Simulation summary

At the r²SCAN level, monoclinic Cu$_{2}$Pt$_{3}$Sc$_{2}$ in C2/m shows a CIELAB lightness of 78, a CIELAB a* (+ red, − green) of 3, a CIE 1976 b* coordinate of 9 and a CIELAB chroma of 10. At the r²SCAN level, monoclinic Ir$_{2}$RuLa$_{5}$ in Cm shows a CIELAB lightness of 77, a CIELAB a* (+ red, − green) of 1, a CIE 1976 b* coordinate of 3 and a CIELAB chroma of 3. According to r²SCAN, tetragonal WNb in P4/nmm has a CIELAB lightness of 80, a CIELAB a* (+ red, − green) of 1, a CIE 1976 b* coordinate of 2 and a CIELAB chroma of 2. At the r²SCAN level, La5Au4In in P4/mmm shows a CIELAB lightness of 83, a CIELAB a* (+ red, − green) of -5, a CIE 1976 b* coordinate of 9 and a CIELAB chroma of 11. According to r²SCAN, tetragonal Ga$_{2}$VNb in P4/mmm has a CIELAB lightness of 78, a CIELAB a* (+ red, − green) of 6, a CIE 1976 b* coordinate of 9 and a CIELAB chroma of 10. At the r2SCAN+rVV10 level, rhombohedral Rh$_{2}$La$_{4}$I in R-3m shows a CIELAB lightness of 69, a CIELAB a* (+ red, − green) of 1, a CIE 1976 b* coordinate of -1 and a CIELAB chroma of 1. According to r²SCAN, monoclinic Al$_{11}$PtLa in C2/m has a CIELAB lightness of 90, a CIELAB a* (+ red, − green) of 0.00, a CIE 1976 b* coordinate of 3 and a CIELAB chroma of 3. According to r²SCAN, cubic InZnSrBa in F-43m has a CIELAB lightness of 83, a CIELAB a* (+ red, − green) of -5, a CIE 1976 b* coordinate of 0.00 and a CIELAB chroma of 5. According to r²SCAN, La3Ga4Al4 in Immm has a CIELAB lightness of 79, a CIELAB a* (+ red, − green) of 1, a CIE 1976 b* coordinate of 1 and a CIELAB chroma of 1. At the r2SCAN+rVV10 level, trigonal Bi$_{6}$Au$_{2}$Pt in P-31m shows a CIELAB lightness of 86, a CIELAB a* (+ red, − green) of 1, a CIE 1976 b* coordinate of 0.00 and a CIELAB chroma of 1. At the r2SCAN+rVV10 level, Hg3UF6 in P-31m shows a CIELAB lightness of 84, a CIELAB a* (+ red, − green) of 0.00, a CIE 1976 b* coordinate of 3 and a CIELAB chroma of 3. According to r²SCAN, monoclinic Y$_{6}$C$_{2}$TeS$_{3}$ in C2/m has a CIELAB lightness of 57, a CIELAB a* (+ red, − green) of 3, a CIE 1976 b* coordinate of -2 and a CIELAB chroma of 3. According to r²SCAN, orthorhombic GaCuZr in Imm2 has a CIELAB lightness of 73, a CIELAB a* (+ red, − green) of 0.00, a CIE 1976 b* coordinate of 5 and a CIELAB chroma of 5. At the r²SCAN level, Sc2TiNi3 in Immm shows a CIELAB lightness of 75, a CIELAB a* (+ red, − green) of 4, a CIE 1976 b* coordinate of 1 and a CIELAB chroma of 4. At the r²SCAN level, tetragonal RuFe$_{2}$Cr in P4/mmm shows a CIELAB lightness of 83, a CIELAB a* (+ red, − green) of 2, a CIE 1976 b* coordinate of -2 and a CIELAB chroma of 2. According to r²SCAN, tetragonal InAg$_{2}$Sr$_{3}$ in P4/mmm has a CIELAB lightness of 77, a CIELAB a* (+ red, − green) of -7, a CIE 1976 b* coordinate of 3 and a CIELAB chroma of 7. According to r²SCAN, YSc2ZrN4 in P2/m has a CIELAB lightness of 40, a CIELAB a* (+ red, − green) of -8, a CIE 1976 b* coordinate of -25 and a CIELAB chroma of 27. According to r²SCAN, BaPtAuAs2 in P4/nmm has a CIELAB lightness of 71, a CIELAB a* (+ red, − green) of -3, a CIE 1976 b* coordinate of -1 and a CIELAB chroma of 3. At the r²SCAN level, orthorhombic Fe$_{2}$MgLa$_{2}$ in Cmmm shows a CIELAB lightness of 79, a CIELAB a* (+ red, − green) of 0.00, a CIE 1976 b* coordinate of 3 and a CIELAB chroma of 3. According to r²SCAN, orthorhombic In$_{4}$Ag$_{5}$Ba$_{2}$ in Fmmm has a CIELAB lightness of 82, a CIELAB a* (+ red, − green) of 1, a CIE 1976 b* coordinate of 3 and a CIELAB chroma of 3. According to r²SCAN, rhombohedral Al$_{17}$Mg$_{2}$ in R-3m has a CIELAB lightness of 95, a CIELAB a* (+ red, − green) of 0.00, a CIE 1976 b* coordinate of 0.00 and a CIELAB chroma of 0.00. According to r²SCAN, tetragonal Zn$_{4}$Ni$_{2}$La in P4$_{2}$/mnm has a CIELAB lightness of 81, a CIELAB a* (+ red, − green) of 2, a CIE 1976 b* coordinate of 2 and a CIELAB chroma of 3. At the r²SCAN level, YCd3 in Cmcm shows a CIELAB lightness of 81, a CIELAB a* (+ red, − green) of 2, a CIE 1976 b* coordinate of 5 and a CIELAB chroma of 5. At the r²SCAN level, TaRhZn in P63/mmc shows a CIELAB lightness of 81, a CIELAB a* (+ red, − green) of -2, a CIE 1976 b* coordinate of 0.00 and a CIELAB chroma of 2.